First-principles data

* Hf3IrAl3Ge2 in P-62m, #189: r²SCAN volume 17.0 Å³/atom
* Sc3IrO6 in R-3, #148, (0001) plane strained biaxially by +1%: SevenNet-l3i5 (machine-learned potential) volume 12.2 Å³/atom